Simulation summary

Sr<sub>2</sub>TiSnO<sub>6</sub> in P4/mmm by PBEsol -> conventional cell volume (10 atoms) 125.9 Å³
Rb2PtC2 in P-3m1 by PET-OMat-S (machine-learned potential) -> cell volume V (5 atoms) 135.6 Å³
Cu2SeS in Pna21 by r²SCAN -> unit-cell volume 297.8 Å³, number of formula units Z 4
Cu2InAlSe4 in P-3m1 by MACE-MPA-0 (machine-learned potential) -> volume of the conventional unit cell 198.7 Å³, number of atoms in the cell 8
LuScSiGeO<sub>7</sub> in P1 by PBEsol -> volume of the conventional unit cell (11 atoms) 136.3 Å³
PtIn in C2/m by r²SCAN -> volume of the unit cell (16 atoms) 311.2 Å³, volume per atom 19.45 Å³
Ca6Ge2O in Fm-3m by r²SCAN -> volume of the unit cell (36 atoms) 874.4 Å³
In4BAs2PSb2 in Cm by vdW-DF2 -> unit cell volume (20 atoms) 603.4 Å³
C<sub>8</sub>H<sub>26</sub>In<sub>2</sub>N<sub>4</sub> in P-1 by HSE06+D3 -> volume of the unit cell (Z = 1) 361.2 Å³
YAgSeS in P3m1 by HSEsol -> unit cell volume 287.8 Å³, number of atoms in the cell 12
HfMo in Cmm2 by PET-OMAD-S (machine-learned potential) -> unit-cell volume 214.9 Å³, number of formula units Z 6
face-centered cubic Sn by PBEsol -> unit cell volume (4 atoms) 106.1 Å³
MnIr<sub>2</sub>Be in Fm-3m by r²SCAN -> cell volume (16 atoms) 197.4 Å³, volume per atom 12.34 Å³
Y<sub>6</sub>BSe<sub>3</sub>S<sub>2</sub> in C2/m by r²SCAN -> volume of the conventional unit cell 538.1 Å³, number of atoms in the cell 24
Gd<sub>5</sub>NiPb<sub>3</sub> in P6<sub>3</sub>/mcm by r²SCAN -> unit cell volume (18 atoms) 499.7 Å³
B<sub>2</sub>AlP<sub>2</sub>As in I-4m2 by PBEsol -> volume of the conventional unit cell 179.7 Å³, number of atoms in the cell 12
Ga<sub>5</sub>InN<sub>4</sub>As<sub>2</sub> in P3m1 by PET-MAD-S 1.6 (machine-learned potential) -> conventional cell volume 186.5 Å³, number of formula units Z 1
CaPdAgSn<sub>2</sub> in I-4m2 by PET-OMat-S (machine-learned potential) -> unit-cell volume 242.4 Å³, number of formula units Z 2
anti-CdCl2-type Cs2O in R-3m by r²SCAN -> volume of the conventional unit cell (hexagonal axes, 9 atoms) 309.5 Å³
In5GaNP4As in R3 by r²SCAN -> volume of the unit cell (hexagonal axes, Z = 3) 835.5 Å³
Sr<sub>3</sub>PCl<sub>3</sub> in Pm-3m by PBEsol -> cell volume V 211.6 Å³, number of formula units Z 1
Pb<sub>3</sub>C<sub>2</sub>Ge in P3m1 by PET-MAD-S 1.6 (machine-learned potential) -> unit cell volume 137.8 Å³, number of atoms in the cell 6, volume per atom 22.97 Å³
Ba<sub>2</sub>Mg<sub>3</sub>In<sub>5</sub> in P-4m2 by r²SCAN -> unit cell volume (Z = 1) 297.3 Å³
LaCu<sub>2</sub>AsP in Fmm2 by PET-OMat-S (machine-learned potential) -> unit-cell volume (Z = 4) 358.6 Å³, volume per atom 17.93 Å³
RhAuBi2 in P-3m1 by r²SCAN -> unit-cell volume 93.80 Å³, number of atoms in the cell 4
K2I3BrF2 in I4mm by r²SCAN -> unit cell volume 516.7 Å³, number of formula units Z 2, volume per atom 32.29 Å³
Cd4HgTe2Se3 in Cm by r²SCAN -> volume of the conventional unit cell 630.7 Å³, number of atoms in the cell 20
VW2NbSi8 in P4/mmm by BEEF-vdW -> cell volume V (Z = 1) 163.9 Å³, volume per atom 13.66 Å³
VCoGe in P6<sub>3</sub>/mmc by PBEsol -> unit cell volume 72.46 Å³, number of formula units Z 2, volume per atom 12.08 Å³
CaSb2O6 in P321 by r²SCAN -> unit cell volume (27 atoms) 342.6 Å³, volume per atom 12.69 Å³
TiTaIrPtSi<sub>2</sub> in Pmm2 by PBEsol -> volume of the conventional unit cell 101.2 Å³, number of atoms in the cell 6
CsCl-type PdLi in Pm-3m by LDA -> unit cell volume 24.26 Å³, number of formula units Z 1